Computed values

Calculations on nitrogen on the tellurium site in Al1 In1 Mg1 Te4 [I4̄] with r2SCAN+rVV10 with HSE06 band edges (remark: further charges may be stable) yield a zero-phonon transition energy for electron capture by the q = 0 defect of 1.77 eV, a Franck–Condon relaxation energy on electron trapping by the 0 charge state of 0.26 eV, an average phonon energy for electron capture in charge state 0 of 39 meV, a Huang–Rhys factor (lower bound) for electron capture in the 0 charge state of 6.8, a classical barrier for nonradiative electron capture in the 0 charge state of 2.15 eV and a free-to-bound emission peak (radiative electron capture, initial q = 0) of 1.51 eV.
With r2SCAN with HSE06 band edges, we obtain for Sm on Mg's site in Mg2TiO4 [P4122] (site 4c at 0.25 0.25 0.38) (remark: further charges may be stable) a zero-phonon line (ZPL) for hole capture at q = 0 of 4.21 eV, a lattice reorganization energy λ (h⁺ capture, initial q = 0) of 0.97 eV, an average vibrational quantum for hole capture by a center of charge 0 of 74 meV, a lower bound on the electron–phonon coupling strength (Huang–Rhys S) for hole capture at defect charge 0 of 13.2, a classical activation energy for non-radiative capture of a hole by the defect with charge 0 of 2.70 eV and an emission peak energy for radiative hole capture in charge state 0 of 3.24 eV.
Calculations on nickel on the magnesium site in karrooite (magnesium dititanate) [Cmcm] with r2SCAN with HSE06 band edges yield a zero-phonon transition energy for electron capture by the q = +1 defect of 2.72 eV, a Franck–Condon relaxation energy on electron trapping by the +1 charge state of 0.75 eV, an average phonon energy for electron capture in charge state +1 of 72 meV, a Huang–Rhys factor (lower bound) for electron capture in the +1 charge state of 10.4, a classical barrier for nonradiative electron capture in the +1 charge state of 1.31 eV and a free-to-bound emission peak (radiative electron capture, initial q = +1) of 1.98 eV.
Calculations on fluorine on the oxygen site in Ag1 O4 V1 Zn1 [I4̄] with r2SCAN with HSE06 band edges yield a zero-phonon line (ZPL) for hole capture at q = 0 of 2.59 eV, a lattice reorganization energy λ (h⁺ capture, initial q = 0) of 0.78 eV, an average vibrational quantum for hole capture by a center of charge 0 of 78 meV, an emission peak energy for radiative hole capture in charge state 0 of 1.80 eV and a photoluminescence linewidth at 300 K for recombination of a valence-band hole with the defect in charge state 0 of 0.61 eV.